{"compound": "NdCu3Fe4O12", "space_group": "Im-3", "system": "temperature: 300, mass of: Nd, mass: 87.6", "method": "Boltzmann equation in r²SCAN+U, with Nd's mass set to 87.6", "mean width of the phonons, as a share of their frequency, at 300 K by the Boltzmann equation in r2SCAN+U, with one element's mass changed [%]": 1.40, "share of the heat-carrying phonons' scattering that is by four-phonon collisions at 300 K by the Boltzmann equation in r2SCAN+U, with one element's mass changed [%]": 4.0}